Simulation summary

crystal	space group	case	theory	remark	result	measured
zinc chromium tantalum oxide (Zn2CrTa2O8)	P-1	-	r2SCAN+U shifted to the HSE06 gap	-	n(0) 2.12; ε_inf 4.49; refractive index n (λ = 589 nm) 2.21; birefringence in the long-wavelength limit 0.085; optical birefringence at 589 nm 0.149; energy at which direct absorption first reaches 1 per micrometre 2.62 eV	-
Si27.4Al12.9O30.4N29.2 glass	-	-	r2SCAN+rVV10	a learned potential made the glass	harmonic phonon specific heat at 500 K 0.976 J/g·K; harmonic phonon specific heat at 600 K 1.04 J/g·K	-
yttrium silver tin sulfide (YAgSnS3)	C2/m	-	DFT (r2SCAN)	-	formation energy -1.12 eV per atom	-
Zn2NBr	Pna21	-	DFT (r2SCAN)	-	average Zn Bader charge 1.07 e; average N Bader charge -1.47 e; average Br Bader charge -0.67 e	-
C5H16N2O11S2U	P-1	-	r2SCAN+rVV10	-	11 component of the elastic stiffness tensor in Voigt notation 54.0 GPa; 12 component of the elastic stiffness tensor in Voigt notation 18.2 GPa; 13 component of the elastic stiffness tensor in Voigt notation 32.8 GPa; 22 component of the elastic stiffness tensor in Voigt notation 38.0 GPa; 23 component of the elastic stiffness tensor in Voigt notation 24.5 GPa; 33 component of the elastic stiffness tensor in Voigt notation 73.4 GPa	-
Tl2CS3	C2/c	-	r2SCAN+rVV10	-	hole effective mass at 18° from the normal to the ab plane 1.1 m0; b-axis hole effective mass 1.2 m0; effective mass of holes at 18° to the a-axis 2.2 m0	-
NiCu2Al intermetallic	I4/mmm	-	vdW-DF2	-	DOS within ~0.2 eV of EF 0.410 states/eV per atom; ⟨vF⟩ 7.363 10⁵ m/s	-
copper niobate (CuNb2O6)	Pbcn	-	DFT (r2SCAN)	-	average linear thermal expansivity at room temperature 6.3 ×10⁻⁶ K⁻¹; mean coefficient of linear thermal expansion from 300 to 1000 K 7.3 ×10⁻⁶ K⁻¹; fully quasi-harmonic thermal expansion coefficient at room temperature 6.7 ×10⁻⁶ K⁻¹; average Gruneisen parameter at room temperature 0.87; thermal pressure coefficient γV at room temperature 2.4 MPa/K; zero-point lattice expansion ΔV/V 0.52 % of volume	-
Zn2InPN4	Pmn21	-	DFT (r2SCAN)	-	vibrational contribution to the free energy at 50 K 81 meV per atom; vibrational contribution to the free energy at 100 K 80 meV per atom; vibrational contribution to the free energy at 200 K 72 meV per atom; vibrational contribution to the free energy at 298 K 57 meV per atom; vibrational contribution to the free energy at 600 K -20 meV per atom; vibrational contribution to the free energy at 1000 K -175 meV per atom	-
lithium bromide (LiBr7)	P-1	-	r2SCAN+rVV10	-	average Li Bader charge 0.91 e; average Br Bader charge -0.13 e	-
K-phase YSiO2N	C2/c	hydrogen interstitial (H_i)	hybrid DFT (HSE06)	By its imaginary polar vibration the perfect crystal would distort at 0 K, and these numbers are for the undistorted form	transition level (+/-) above Ev 3.79 eV; transition level (+/-) below Ec 1.98 eV	-
Sn2SeTe	Pmn21	uniaxial [100] strain of +1.6%	TASK	-	mh* (harmonic average over directions) 0.201 m0	-
potassium thallium tin oxide (K3Tl3SnO8)	R-3m	-	DFT (r2SCAN)	-	average K vibrational frequency ωav 140 cm^-1; average Tl vibrational frequency ωav 109 cm^-1; average Sn vibrational frequency ωav 194 cm^-1; average O vibrational frequency ωav 366 cm^-1	-
La3Cr2N6	I4/mmm	-	DFT (r2SCAN)	-	orbital-resolved DOS at EF for La 5d (eV⁻¹ per La atom) 0.11; orbital-resolved DOS at EF for La 4f (eV⁻¹ per La atom) 0.046; orbital-resolved DOS at EF for Cr 3d (eV⁻¹ per Cr atom) 1.06; orbital-resolved DOS at EF for N 2p (eV⁻¹ per N atom) 0.22	-
Pt4NiHg intermetallic	P4/mmm	-	MGGAC	-	net magnetic moment μ 0.31 μB per atom	-
γ-MnS	P63mc	-	DFT (r2SCAN)	-	root-mean-square displacement of Mn along one axis at 298 K 0.131 Å; root-mean-square displacement of S along one axis at 298 K 0.124 Å	-
cesium platinum oxide (Cs3PtO2)	Pnnm	-	r2SCAN+rVV10	-	11 component of the elastic stiffness tensor in Voigt notation 37.9 GPa; 12 component of the elastic stiffness tensor in Voigt notation 23.5 GPa; 13 component of the elastic stiffness tensor in Voigt notation 19.2 GPa; 22 component of the elastic stiffness tensor in Voigt notation 31.9 GPa; 23 component of the elastic stiffness tensor in Voigt notation 20.4 GPa; 33 component of the elastic stiffness tensor in Voigt notation 44.0 GPa	-
SmH3	P-3c1	-	DFT (r2SCAN)	4f levels left out	ΔE_hull 0.0 meV per atom; ρ 6.08 g/cm³	SmH3 (hexagonal, P-3c1): density = 6.06 g/cm³
hafnium titanate (HfTiO4)	Pnc2	substitutional palladium impurity at the titanium site (PdTi), 1 out of 4	DFT (PBEsol)	-	substitution energy 8.59 eV	-
strontium manganese gallium oxide (Sr2MnGaO5)	Ima2	neutral oxygen vacancy defect (VO)	DFT (r2SCAN)	-	net magnetic moment of the vacancy supercell relative to the pristine supercell 0.00 μ_B	-
LaMg8Ni4 intermetallic	I4/mmm	-	DFT (r2SCAN)	-	average Bader volume per La atom 25.6 Å^3; average Bader volume per Mg atom 8.7 Å^3; average Bader volume per Ni atom 34.5 Å^3	-
chromium manganese silicide (CrMnSi2)	P21	-	r2SCAN+DMFT at 600 K with a fixed double counting	-	share of the density of states projected onto magnetic ions at the poorer gap edge in dynamical mean-field theory (0 if there is no gap or a wide band sets it) 0.00 %	-
Li2Pb2WO6	P-3	-	hybrid DFT (HSE06)	-	theoretical electronic band gap 2.87 eV	-
PdIn5 intermetallic	Pmma	-	DFT (r2SCAN)	-	spectral extent of optical hyperbolicity 0.00 eV; mean imaginary dielectric constant ε₂ due to interband transitions at wavelengths of 800 to 2500 nm 84	-
orthorhombic barium titanate	-	-	DFT (r2SCAN)	-	ρ 5.95 g/cm³; formation energy ΔEcp relative to the most competing phases -40 meV per atom; cohesive energy 6.46 eV per atom	BaTiO3 (phase II): density = 6.02 g/cm³ (calculated density, as from X-ray cell)
calcium manganese fluoride (CaMn2F6)	P42/mnm	-	r2SCAN+U	-	11 component of the elastic stiffness tensor in Voigt notation 97.2 GPa; 12 component of the elastic stiffness tensor in Voigt notation 79.8 GPa; 13 component of the elastic stiffness tensor in Voigt notation 68.7 GPa; 33 component of the elastic stiffness tensor in Voigt notation 157 GPa; 44 component of the elastic stiffness tensor in Voigt notation 26.2 GPa; 66 component of the elastic stiffness tensor in Voigt notation 70.7 GPa	-
C14H20MnN2O14	P-1	-	hybrid DFT (HSE06)	-	theoretical electronic band gap 2.49 eV	-
neodymium perchlorate (Nd(ClO4)3)	P63/m	(10-11) surface plane, outermost layer O (out of 4 O), subsurface O (out of ClO), O (out of ClO), Cl (out of ClO), O, Cl (out of ClO), 3 O (out of 4 O) and O, from the bulk band edges	hybrid DFT (HSE06)	4f levels left out	E_vac − E_CBM 3.21 eV	-
Sc3CuAl3Ge2	P-62m	-	DFT (r2SCAN)	-	Sc 3d electron count per atom (filled states) 1.9; EF-referenced center of mass of the occupied Sc 3d partial DOS -2.18 eV; Cu 3d electron count per atom (filled states) 9.7; EF-referenced center of mass of the occupied Cu 3d partial DOS -4.20 eV; Al 3p electron count per atom (filled states) 2.4; EF-referenced center of mass of the occupied Al 3p partial DOS -3.85 eV	-
3R-silver gallium oxide	-	-	revPBE+D3	-	formation energy -1.19 eV per atom	-
zirconium antimonide (Zr3Sb)	Pmmn	-	TM	-	DOS within ~0.2 eV of EF 0.982 states/eV per atom	-
Ag7Au3Al	P3m1	-	DFT (r2SCAN)	-	D(EF) 0.31 per eV per atom	-